| Compound | Space group | System | Method | Lattice thermal conductivity within one 100 nm grain (a) [W/(m K)] | Lattice thermal conductivity within one 100 nm grain (b) [W/(m K)] | Lattice thermal conductivity within one 100 nm grain (c) [W/(m K)] |
|---|---|---|---|---|---|---|
| CuMg2(AsO4)2 | P-1, No. 2 | T = 300 K | r2SCAN | 9.0 | 7.0 | 6.3 |
| Ca2(AsO4)Cl | Pbcm | at 300 K | r2SCAN | 1.6 | 2.8 | 1.7 |
| gold(I) cyanide (AuCN) | P6mm, No. 183 | T = 300 K | r²SCAN+rVV10 | 0.93 | 0.93 | 41 |
| chalcopyrite ZnSiSb2 | - | T = 600 K | r²SCAN+rVV10 | 4.3 | 4.3 | 3.5 |
| MnInAlSe4 | I-4, No. 82 | T = 300 K | r²SCAN+rVV10 | 2.3 | 2.3 | 3.5 |
| Sr2CrPaS6 | P2_1/c, No. 14 | T = 300 K | r2SCAN | 1.4 | 1.6 | 1.6 |
| PrNbO4 | C2/c | at 600 K | r2SCAN | 1.9 | 1.6 | 2.1 |
| Ba2Cd2Sb3 | C2/m | at 300 K | r²SCAN+rVV10 | 0.81 | 1.2 | 0.91 |